[DFT (r2SCAN)] CaPb2(BO3)2 in C2/m: energy above hull = 34 meV/atom, cohesive energy = 5.67 eV/atom, density = 6.56 g/cm³, formation energy with spin-orbit coupling = -2.231 eV/atom
[r2SCAN+U] Tl2MnF4 in I4/mmm, #139: energy above hull = 18 meV/atom, density = 7.29 g/cm³, formation energy with spin-orbit coupling = -2.311 eV/atom
[DFT (r2SCAN)] Rb2K3AtO6 in C2/m, #12: energy above hull = 0.0 meV/atom, density = 4.39 g/cm³, formation energy with spin-orbit coupling = -1.203 eV/atom
[r2SCAN+rVV10] CsNdS2 in P63/mmc, #194 (remark: 4f levels left out): energy above hull = 0.0 meV/atom, density = 4.60 g/cm³
[r2SCAN+rVV10] CsRb2PuCl8 in P2/m, #10: energy above hull = 112 meV/atom, cohesive energy = 3.42 eV/atom, density = 3.20 g/cm³
[r2SCAN+rVV10] Na2LiTaS4 in P-42m, #111: energy above hull = 106 meV/atom, cohesive energy = 4.32 eV/atom, density = 2.14 g/cm³, formation energy with spin-orbit coupling = -1.250 eV/atom
[r2SCAN+rVV10] Rb3CeAc2Te6 in C2/m, #12: energy above hull = 3 meV/atom, cohesive energy = 4.19 eV/atom, density = 5.34 g/cm³, formation energy with spin-orbit coupling = -1.720 eV/atom
[DFT (r2SCAN)] CeDyS3 in Pnma, #62 (remark: 4f levels left out): energy above hull = 3 meV/atom, density = 5.79 g/cm³, net moment without the 4f moments of Dy = 1 μB per formula unit; vs measured: density = 5.98 g/cm³ (Gd2S3 type, X-ray density, X-ray diffraction)
[r2SCAN+rVV10] Ca2SiTe4 in Pnma, #62: energy above hull = 50 meV/atom, cohesive energy = 3.84 eV/atom, density = 4.18 g/cm³, formation energy with spin-orbit coupling = -1.078 eV/atom
[DFT (r2SCAN)] BaPt4P6 in C2/c, #15: energy above hull = 3 meV/atom, cohesive energy = 5.01 eV/atom, density = 9.39 g/cm³, formation energy with spin-orbit coupling = -0.893 eV/atom
[r2SCAN+rVV10] C15H12Br2N2O3 in Cc: energy above hull = 325 meV/atom, cohesive energy = 4.98 eV/atom, density = 1.97 g/cm³
[DFT (r2SCAN)] RbPuO3(SeO3) in P1, #1: energy above hull = 146 meV/atom, cohesive energy = 4.42 eV/atom, density = 4.73 g/cm³, formation energy with spin-orbit coupling = -1.852 eV/atom
[r2SCAN+U] NaCeCu2Cl8 in P-1: energy above hull = 95 meV/atom, density = 2.99 g/cm³
[DFT (r2SCAN)] BaYInO4 in P21/c, #14: energy above hull = 0.0 meV/atom, cohesive energy = 5.72 eV/atom, density = 6.26 g/cm³
[DFT (r2SCAN)] CsLiSi2O5 in P21: energy above hull = 0.0 meV/atom, cohesive energy = 5.67 eV/atom, density = 3.56 g/cm³
[r2SCAN+rVV10] C10H10Cl2N2Pd in C2/c: energy above hull = 236 meV/atom, cohesive energy = 4.81 eV/atom, density = 2.02 g/cm³
[r2SCAN+rVV10] Pb2HfS4 in Pbam, #55: energy above hull = 28 meV/atom, cohesive energy = 4.74 eV/atom, density = 6.99 g/cm³, formation energy with spin-orbit coupling = -1.070 eV/atom
[r2SCAN+rVV10] Rb2PaI4Br2 in C2/m, #12: energy above hull = 6 meV/atom, cohesive energy = 3.52 eV/atom, density = 4.73 g/cm³, formation energy with spin-orbit coupling = -1.587 eV/atom
[DFT (r2SCAN)] Bi2(CO3)3 in I213: energy above hull = 0.0 meV/atom, cohesive energy = 5.21 eV/atom, density = 4.75 g/cm³, formation energy with spin-orbit coupling = -1.348 eV/atom
[r2SCAN+rVV10] LiInPu2Cl8 in P2/m, #10: energy above hull = 103 meV/atom, cohesive energy = 3.94 eV/atom, density = 4.28 g/cm³, formation energy with spin-orbit coupling = -2.077 eV/atom
[r2SCAN+rVV10] CsLuFeSe3 in P21/m, #11: energy above hull = 30 meV/atom, cohesive energy = 4.51 eV/atom, density = 5.59 g/cm³
[r2SCAN+U] SrPuCl4 in C2/c, #15: energy above hull = 0.0 meV/atom, density = 4.77 g/cm³
[r2SCAN+rVV10] RbTl3Br4 in Cmmm, #65: energy above hull = 29 meV/atom, cohesive energy = 2.91 eV/atom, density = 5.72 g/cm³, formation energy with spin-orbit coupling = -1.118 eV/atom
[r2SCAN+rVV10] C16H24Cl2N2O4 in P-1, #2: energy above hull = 199 meV/atom, cohesive energy = 4.53 eV/atom, density = 1.57 g/cm³